Compound	Space group	System	Method	Result
MgZrRh	Pnma	(001) surface, 8.2 Å film	r2SCAN	mean distance to the closest neighbouring atom 2.582 Å; z_max − z_min of the slab's atomic positions 7.968 Å; separation of the closest pair of atoms 2.508 Å
Au4InSn2	Pbam	(010) surface, 10.4 Å film	r2SCAN	mean distance to the closest neighbouring atom 2.694 Å; z_max − z_min of the slab's atomic positions 9.255 Å; separation of the closest pair of atoms 2.633 Å
r-TiAl2(001) surface	-	18.1 Å thick	r2SCAN	mean distance to the closest neighbouring atom 2.724 Å; z_max − z_min of the slab's atomic positions 16.27 Å; separation of the closest pair of atoms 2.687 Å
Sc6In2O(111) surface	Fm-3m	5.1 Å thick	r2SCAN	mean distance to the closest neighbouring atom 2.436 Å; z_max − z_min of the slab's atomic positions 2.697 Å; separation of the closest pair of atoms 2.228 Å
lutetium sesquioxide (Lu2O3)	Pnma	at the lattice parameters of Y2O3	r2SCAN	mean distance to the closest neighbouring atom 2.244 Å; avg. 1NN shell distance (Lu site) 2.393 Å
SrPb2SnTe4	P2/m	at the lattice parameters of CaPb2SnTe4	r2SCAN	mean distance to the closest neighbouring atom 3.215 Å; ⟨dNN⟩ (Sr site, 6-fold coordination) 3.255 Å
In3Ga2P2Sb3	R3m	at the lattice parameters of In3Al2P2Sb3	r2SCAN	mean distance to the closest neighbouring atom 2.603 Å; ⟨dNN⟩ (Ga site, 4-fold coordination) 2.558 Å
Ag3MnF7	-	(010) thin film, ~11 Å thick, indexed on the ordered crystal's axes, outermost Ag replaced by Na	PBEsol	mean distance to the closest neighbouring atom 1.941 Å; thickness d from the bottommost to the topmost atom 10.67 Å; dNN between a substituted site and the rest of the film 2.083 Å